La2RhAuZn (P21/m) was studied in r²SCAN, where its lanthanum 5d density of states at the Fermi energy per eV per lanthanum atom equals 0.81, its lanthanum 4f density of states at the Fermi energy per eV per lanthanum atom equals 0.090, its rhodium 4d density of states at the Fermi energy per eV per rhodium atom equals 0.23, its gold 5d density of states at the Fermi energy per eV per gold atom equals 0.047 and its zinc 3d density of states at the Fermi energy per eV per zinc atom equals 0.006.
Cs2PbAs2S6 (P-3m1) was studied in r2SCAN+rVV10, where its reflectivity at 450 nm equals 18 %, its reflectivity at 550 nm equals 16 %, its reflectivity at 633 nm equals 23 % and its reflectivity at 650 nm equals 24 %.
Nb3AlC2 (P63/mmc) was studied in r²SCAN, where its shear elastic modulus equals 149 GPa and its elastic modulus equals 362 GPa.
Within HSE, InAuNi (#216) is found to have a C44 of 12.69 GPa, a Poisson's ratio (Hill) of 0.431, a polycrystalline longitudinal sound velocity of 3.363 km/s, an isotropic aggregate V_S of 1.170 km/s and a θ_D^el of 150.5 K.
fluorite CdF2 (-1.5% uniaxial deformation along [111]) was studied in r²SCAN, where its lowest zone-center optical phonon frequency (negative if imaginary) equals 227.0 cm^-1.
GaZn9Ag2 (#123) was studied in r²SCAN, where its ε_2^inter(0.5 eV) equals 157, its ε_2^inter(0.75 eV) equals 93, its ε_2^inter(1 eV) equals 53, its ε_2^inter(1.25 eV) equals 31, its ε_2^inter(1.5 eV) equals 19 and its ε_2^inter(2 eV) equals 9.2.
Nb2O5(100) on RbHoSe2(10-14) was studied in r2SCAN+rVV10, where its work of separation per unit area equals 0.69 J/m^2, its shortest distance across the interface equals 2.27 angstrom and its dipole potential step across the interface equals 0.43 eV.
C14H26Cl8Cu2N4O2 (P-1) was studied in r2SCAN+rVV10, where its net magnetic moment μ equals 0.0 μB/atom.
Within r²SCAN, Zr3Co2B2N3 (#139) is found to have a plasma energy ħω_p of 3.74 eV, a Fermi velocity v_F (rms) of 3.65 ×10⁵ m/s, a resistivity–mean free path product (ρλ) of 14.6 ×10⁻¹⁶ Ω m², a lowest plasma frequency ω_p of 2.49 eV, a max. plasma freq. of 4.23 eV and a product of bulk resistivity and mean free path (ρ_0λ) along the optimal axis of 11.8 ×10⁻¹⁶ Ω m².
Within rev-vdW-DF2, GeTeSe (P21/m) is found to have a theoretical density of 5.71 g/cm^3, a formation energy ΔE_cp relative to the most competing phases of 70 meV/atom and a Fermi-level density of states of 0.05 per eV per atom. In experiments on GeTeSe (β), the density is 5.2 g/cm³ (phase obtained by shock compression).
Within r²SCAN, CuIrCo2Sc4 (#166) is found to have a volume per atom of 16 Å3/atom.
TmScIn2Te4 (P2/m) was studied in r2SCAN+rVV10, where its N(E_F) with SOC equals 0.08 per eV per atom.
Within Stillinger-Weber (force field), Zn2Cd2STe3 (#6) is found to have a volume per atom of 28 Å3/atom.
Within r2SCAN+rVV10, TaCsS3 (#62) is found to have a NN Ta–S separation of 2.21 angstrom and a NN Cs–S separation of 3.53 angstrom.
A self-trapped hole in Zr(HPO4)2·H2O (P21/c) was studied in r2SCAN+rVV10 (remark: The perfect crystal gains by a distortion that a defect or a carrier set off in another calculation, so it is probably unstable at 0 K, and these numbers are for the undistorted form), where its stabilisation energy of the self-trapped state equals 1.23 eV, its E_t − E_v equals 3.30 eV, its lattice distortion energy equals 2.07 eV and its hopping barrier equals 0.38 eV.
α-PbO2-type SnO2 (-1.5% isotropic strain within the (100) plane) was studied in GGA-PBEsol, where its strong-absorption edge at α = 10 × 10⁴ cm⁻¹ equals 3.495 eV, its optical reflectivity at a wavelength of 589 nm equals 15.49 %, its n(589 nm) equals 2.285, its extinction coefficient k at 589 nm equals 0.151, its n(193 nm) equals 2.203 and its extinction coefficient k at 193 nm equals 0.721. Experiment gives unstrained SnO2 (rutile, P42/mnm) a refractive index of 2.006.